DFT results

| Formula | Symmetry | System | Method | Remark | Result |
|---|---|---|---|---|---|
| C8H11N3O6S | P-1, No. 2 | - | r²SCAN+rVV10 | - | convex hull distance ΔE_hull 138 meV atom⁻¹; cohesive energy per atom 4.76 eV per atom; calculated density 1.67 g/cm3 |
| GeO4Si | Pnc2, No. 30 | - | r²SCAN+D3(BJ)-ATM | - | lowest optical-branch frequency at the BZ center (negative for an imaginary mode) 243.9 1/cm; direction-averaged optical dielectric constant 3.669; directionally averaged long-wavelength refractive index 1.915 |
| bismuth tin oxide (Bi2SnO5) | Pnma, No. 62 | - | r2SCAN meta-GGA | - | valence-band separation Ev1 − Ev2 0.00 eV |
| In2S2Te | I41md, No. 109 | holes | r²SCAN + SOC | - | maximum S²σ/τ at room temperature 8.8 ×10¹⁰ W/(m K² s); maximum S²σ/τ at 600 K 11 ×10¹⁰ W/(m K² s); maximum S²σ/τ at 900 K 12 ×10¹⁰ W/(m K² s) |
| trigonal potassium hexafluorogermanate | - | Ge interstitial, in the growth limit that most favours this defect | r²SCAN with HSE06 band edges | - | charge-state +2 formation energy (EF at the VB maximum) -5.66 eV; charge-state +1 formation energy (EF at the VB maximum) -0.42 eV; charge-state 0 formation energy (EF at the VB maximum) 4.31 eV; charge-state -1 formation energy (EF at the VB maximum) 11.60 eV; charge-state -2 formation energy (EF at the VB maximum) 19.22 eV |
| Ti2Sn(PO4)3 | R-3c | - | r²SCAN+U | - | effective density of states in the valence band at room temperature 3.8e+20 cm^-3; ΔE to next VB (same spin) 0.00 eV; splitting between the highest spin-up and highest spin-down valence states 2.19 eV |
| Ba8Bi4O17 | Cm | - | r2SCAN meta-GGA | - | separation between the self-trapped electron level and the bottom of the conduction band 1.06 eV; energy gain on self-trapping of an excess electron 0.48 eV; energy level below the CBM of an electron self-trapped on Bi 1.06 eV |
| Ta2VMo6 intermetallic | C2/m, No. 12 | - | r2SCAN meta-GGA | - | elastic stiffness constant C44 112 GPa; elastic stiffness constant C55 124 GPa; elastic stiffness constant C66 112 GPa; elastic stiffness constant C15 -19.0 GPa; elastic stiffness constant C25 29.4 GPa; elastic stiffness constant C35 -14.6 GPa |
| antimony sulfate | P21/c, No. 14 | Cl at the O position, atomic position 4e: 0.09, 0.55, 0.24 | r²SCAN with HSE06 band edges | - | (+/-) defect level above the top of the valence band 2.65 eV; (+/-) defect level below the bottom of the conduction band 2.93 eV |
| ZrC(100)/rhombohedral GeTe(11-20) interface | - | - | r²SCAN+rVV10 | - | closest atomic contact across the interface 1.97 Å; interface dipole potential step ΔV -0.71 eV |
| KAgC2N2 | R-3m | - | DD-RSH-CAM | - | theoretical Eg 7.15 eV |
| zirconium silicate | I41/amd, No. 141 | N at the O position | r²SCAN with HSE06 band edges | - | zero-phonon line for electron capture in charge state 0 3.93 eV; relaxation energy for electron capture in charge state 0 1.10 eV; mean phonon energy Eph for capture of an electron by the 0 charge state 71 meV; lower bound on the Huang–Rhys factor S for electron capture in charge state 0 15.6; classical nonradiative multiphonon (NMP) barrier for electron capture in charge state 0 1.81 eV; emission maximum assuming radiative electron capture by a center of charge 0 2.83 eV |
| yttrium carbodiimide (10-11) | R-3c, No. 167 | CN2 termination above N | r2SCAN meta-GGA | - | theoretical surface gap 3.47 eV |
| AsCrS3 | Pnma, No. 62 | - | r²SCAN+rVV10 | - | shortest As–S bond length 2.31 Å; shortest Cr–S bond length 2.35 Å |
| copper magnesium palladium oxide (CuMgPdO4) | Imma, No. 74 | - | r²SCAN+U | - | electric field gradient (EFG) Vzz at copper nuclei -15.6 ×10²¹ V/m²; EFG asymmetry parameter η at the Cu site 0.09; magnitude of the Cu quadrupole coupling constant 82.9 MHz; Cu NQR frequency ν_NQR (highest line) 41.5 MHz; electric field gradient (EFG) Vzz at magnesium nuclei 0.28 ×10²¹ V/m²; EFG asymmetry parameter η at the Mg site 0.09 |
| Sc3Ni2Ir intermetallic | P4/mmm, No. 123 | - | r2SCAN meta-GGA | - | ρλ along the worst axis 12.3 ×10⁻¹⁶ Ω m² |
| CS4Sc5 | I4/mmm, No. 139 | - | r2SCAN meta-GGA | - | real part ε1 of the complex permittivity for 633 nm light 1.8; imaginary part of the relative permittivity at 633 nm 5.3 |
| Sc3Zn8 intermetallic | Immm, No. 71 | - | r2SCAN meta-GGA | - | bare Drude plasma energy 4.90 eV; smallest principal value of unscreened ħω_p 3.42 eV; lowest plasmon excitation energy 13.52 eV; LSPR quality factor −ε′/ε″ (λ = 633 nm) 0.40; opaque-surface solar absorptance α_sol 38 %; visible light transmittance of a 10 nm film 37 % |
| H3NdO9S2 | P21/c, No. 14 | - | r²SCAN+rVV10 | 4f levels left out | convex hull distance ΔE_hull 7 meV atom⁻¹; calculated density 3.71 g/cm3 |
| barium silver rhodium chloride (BaAg2RhCl8) | P-1, No. 2 | - | HSE06 hybrid DFT | - | magnitude of the largest Ag magnetic moment within atomic spheres 0.19 μB |
| scandium gallium nitride (ScGaN2) | Pmc21, No. 26 | - | HSE06 hybrid DFT | - | theoretical minimum direct energy gap 3.73 eV |
| La2Ag4Al5 intermetallic | Immm, No. 71 | - | r2SCAN meta-GGA | - | imaginary part of the interband dielectric function at 0.5 eV 50; imaginary part of the interband dielectric function at 0.75 eV 48; imaginary part of the interband dielectric function at 1 eV 45; imaginary part of the interband dielectric function at 1.25 eV 34; imaginary part of the interband dielectric function at 1.5 eV 24; imaginary part of the interband dielectric function at 2 eV 22 |
| BaH2O14P4Si | P-1, No. 2 | - | r2SCAN meta-GGA | - | electron DOS mass mde 0.55 m_e; conduction band effective density of states Nc at room temperature 1e+19 cm^-3; energy separation between the two lowest conduction bands 1.37 eV; effective hole mass 7.9 m_e; hole DOS effective mass 12 m_e; effective density of states in the valence band at room temperature 1e+21 cm^-3 |
| K2InNpCl6 | C2/m | - | r²SCAN+rVV10 | - | shortest Np–Cl bond length 2.73 Å; shortest In–Cl bond length 3.05 Å; shortest K–Cl bond length 3.11 Å |